r2SCAN+rVV10 shifted to the HSE06 gap predicts that rhombohedral AcBaPSe (R3m) has a calculated onset above band gap of 0.07 eV, an onset of direct absorption at 10 per μm of 2.03 eV, a direct absorption at 589 nm of 11 per μm and an efficiency of an ideal solar cell 0.5 μm thick by direct absorption of 27.9 %.
HSE06 gives tetragonal BeMnSe₂ (I4̄2d) a calculated least direct gap of 3.51 eV.